First-principles data

Calculations on CaTlInPbCl6 [R3] (on the lattice of CaTlInPbBr6) with r²SCAN yield a CBM effective mass of 0.82 m0. Experimentally, TiS2 (C6, P-3m1) has an electron mass of 1.5 m_e (single crystal, 9e+20 carriers per cm³, 298 K, n-type, Ti-rich). Calculations on TiS2 [P63mc] with HSE06 yield a CBM effective mass of 0.70 m0. With HSE06, we obtain for Cs2ZrCl4Br2 [C2/m] (remark: doubtful) a CBM effective mass of 2.30 m0. Calculations on GeSSe [P21/c] with rVV10 yield a CBM effective mass of 0.60 m0. With MS0, we obtain for Li2TlAsI6 [R-3] (remark: doubtful) a CBM effective mass of 0.54 m0. With r²SCAN, we obtain for CuAuSe3S [P21/m] a CBM effective mass of 0.39 m0. With r2SCAN+rVV10, we obtain for C10H8O4 [P-1] a CBM effective mass of 2.40 m0. Calculations on KAgHgSe2 [C2/m] with r2SCAN+rVV10 yield a CBM effective mass of 0.17 m0. With r2SCAN+U, we obtain for Cs2Mn(AsO4)(CO3) [P21/m] a CBM effective mass of 22.00 m0. With HLE17, we obtain for KAlSe2 [I4/mcm] (+2.4% biaxial strain in the (001) plane, other dimensions held) a CBM effective mass of 0.30 m0. With PBEsol, we obtain for ordered AgIn0.5Ga0.5O2 [P-3m1] a CBM effective mass of 0.31 m0. Calculations on ordered Cs2AgP0.5As0.5 [Amm2] with r²SCAN (remark: doubtful) yield a CBM effective mass of 0.40 m0. Calculations on RbLiSnSe2 [C2/m] with r2SCAN+rVV10 yield a CBM effective mass of 0.40 m0. Calculations on RbTaP2O8 [C2/m] (+0.5% uniaxial strain along [001]) with EV93 (remark: doubtful) yield a CBM effective mass of 1.16 m0. Calculations on GeInSbSe [P3m1] with EV93 (remark: doubtful) yield a CBM effective mass of 0.13 m0. With LDA, we obtain for P4SO6 [P21/c] (at 1 GPa) a CBM effective mass of 1.34 m0. With r²SCAN, we obtain for AgTaP2O6(P2O7) [P212121] a CBM effective mass of 9.80 m0. Calculations on BaCuCrTe3 [P21/m] with r2SCAN+rVV10 yield a CBM effective mass of 1.60 m0. With PBEsol, we obtain for RbTaBr6 [R-3m] (on the lattice of RbTaCl6) a CBM effective mass of 0.87 m0. Calculations on DyTeI [Pmmn] with r2SCAN+rVV10 yield a CBM effective mass of 0.70 m0. Calculations on InCr5Se8 [C2/m] with r²SCAN yield a CBM effective mass of 1.20 m0. Calculations on MgLuNO [P4/mmm] with LAK yield a CBM effective mass of 0.28 m0. Calculations on Ca3AlTi2Si3O14F [P-1] with r²SCAN yield a CBM effective mass of 2.20 m0. With r²SCAN, we obtain for RbDy(SeO4)2 [P-3] a CBM effective mass of 0.62 m0.